Calculated properties

A15 V3Ge, point defect v_V^{0}, V-rich chemical potentials by r²SCAN -> unrelaxed E_form 2.25 eV
Ta6BaO16 (Amm2), point defect V_Ba^{0}, Ba-rich chemical potentials by r²SCAN -> unrelaxed E_form 9.90 eV
Ni4Hf3Ge4 (Immm), point defect V_Hf^{0}, lattice site 2a (0 0 0), μ_Hf at the Hf-rich limit by r²SCAN -> unrelaxed E_form 2.64 eV, variation of the total magnetic moment 0.0 μB
AgSrTeF (P4/nmm), point defect V_Ag^{0}, Ag-rich chemical potentials by r²SCAN -> unrelaxed E_form 0.72 eV
columbite-type MgV2O6 (Pbcn), neutral O vacancy, site 8d at 0.25 0.36 0.4, O-rich by r²SCAN -> unrelaxed E_form 4.72 eV, variation of the total magnetic moment 2 μB
C8H8CdN6S2 (P21/c), point defect V_N^{0}, Wyckoff 4e, x = 0.12, y = 0.17, z = 0.44, nitrogen-rich growth conditions by r2SCAN+rVV10 -> unrelaxed E_form 4.02 eV, variation of the total magnetic moment 1 μB
Sc2NiPtC (P4/mmm), neutral Pt vacancy, Pt-rich by r²SCAN -> unrelaxed E_form 2.33 eV, variation of the total magnetic moment 0.0 μB
wurtzite-stannite ZnAg2GeS4, point defect V_S^{0}, lattice site 2a (0 0.38 0.84), μ_S at the S-rich limit by r²SCAN -> unrelaxed E_form 2.77 eV, variation of the total magnetic moment 0.0 μB